Crystal  Space group  Theory  Result
Cd5TeSe4  No. 156  r2SCAN+rVV10  cell volume 591.6 Å³; number of formula units Z 2
TiWCP  No. 160  PBEsol  cell volume (hexagonal axes, 12 atoms) 149.4 Å³
Ti4CoSi  No. 97  r2SCAN  cell volume 180.1 Å³; number of formula units Z 2
tetrafluoromethane  No. 217  r2SCAN+rVV10  cell volume 132.3 Å³; number of formula units Z 2; volume per atom 13.23 Å³
La4AgAuCu2Se8  No. 3  PET-OMat-S (machine-learned potential)  cell volume (Z = 1) 398.6 Å³
NaFeO2  P41212  PBE  cell volume (Z = 4) 226.6 Å³
In4P3N  P-43m  PBE  cell volume (Z = 1) 188.1 Å³; volume per atom 23.51 Å³
Ba4HfRu3O12  R-3m  PBEsol  cell volume (hexagonal axes) 818.1 Å³; number of atoms in the cell 60